Crystal, Symmetry, Case, Theory, Cubic forces at classical thermal displacements percent of harmonic, Four phonon percent of heat carrying phonons scattering, Tunnelling percent of conductivity
MnCrTi(PO₄)₃, R3c, at 300 K, r2SCAN+U, 13, 24, 25
BaAu₂SiTe₄, I222, at 300 K, r2SCAN+rVV10, 23, 25, 14
Sm3CuSiS7, P63, at 300 K, r2SCAN, 17, 5, 7
Ca2MnFeO5, Pnma, at 600 K, r2SCAN+U, 25, 12, 37
Al2(SeO3)3, P63/m, at 300 K, r2SCAN, 14, 7, 5
MgCO3, P321, at 300 K, r2SCAN, 12, 9, 5
antifluorite Rb2Se, Fm-3m, at 300 K, r2SCAN+rVV10, 30, 16, 3
ordered SnSe₀.₅S₁.₅, Cm, at 300 K, r2SCAN+rVV10, 16, 4, 1
hexagonal dirubidium hexafluoromanganate, -, at 300 K, r2SCAN+U, 20, 26, 24
Sc₄In₂O₉, P3̄c1, at 300 K, r2SCAN, 15, 3, 6
CuAu-ordered copper indium disulfide, P4̄m2, at 300 K, r2SCAN, 22, 23, 1
epsilon-dititanium nitride, P4₂/mnm, at 600 K, r2SCAN, 18, 7, 0.00